Calculated properties

HISS gives Zr4VWN6 (space group C2/m) (remark: not the ground state) a conventional cell volume (Z = 2) of 268.9 Å³.